| Formula | Space group | Method | Result |
|---|---|---|---|
| Cu3 Li1 O2 | P2 | PBEsol | cell volume V (Z = 2) 148.0 Å³ |
| Mn2 Na1 O6 Y1 | P-6m2 | SevenNet-l3i5 (machine-learned potential) | cell volume (Z = 1) 114.6 Å³ |
| Co2 Cs1 F6 | I41/amd | r2SCAN+U | volume of the conventional unit cell (36 atoms) 552.2 Å³ |
| CaGeSeO6 | P312 | HSE06 | cell volume (9 atoms) 104.1 Å³ |
| Au1 Ca1 O2 | C2/m | r²SCAN | unit cell volume 224.8 Å³; number of atoms in the cell 16; volume per atom 14.05 Å³ |
| ordered PtSn0.75Ge0.25Se | P1 | r²SCAN | volume of the conventional unit cell 245.2 Å³; number of atoms in the cell 12 |
| Ba5 La1 S6 | C2/m | r2SCAN+rVV10 | conventional cell volume (Z = 2) 743.5 Å³ |
| zincblende gallium nitride | - | HSE06+D3 | volume of the conventional unit cell (8 atoms) 89.04 Å³ |
| rocksalt yttrium nitride | Fm-3m | HSE06 | volume of the conventional unit cell 116.0 Å³; number of formula units Z 4 |
| Ge1 S2 Sb2 Te2 | R3m | optB88-vdW | unit cell volume (hexagonal axes, 21 atoms) 603.4 Å³ |
| Al4 As2 N1 P1 | P-42m | PBEsol | unit cell volume 146.8 Å³; number of atoms in the cell 8; volume per atom 18.35 Å³ |
| YHf4N5 | P63/mmc | r²SCAN | cell volume (20 atoms) 244.4 Å³; volume per atom 12.22 Å³ |
| Al4As3P | P-43m | revPBE+D3(BJ) | unit-cell volume (8 atoms) 173.8 Å³ |
| Ti | Im-3m | LDA | cell volume (2 atoms) 31.89 Å³ |
| Al1 As3 In2 | I-4m2 | PBE | volume of the unit cell 328.8 Å³; number of formula units Z 2 |
| Hf1 S4 Ti1 | P-4m2 | r²SCAN | volume of the unit cell 116.5 Å³; number of formula units Z 1 |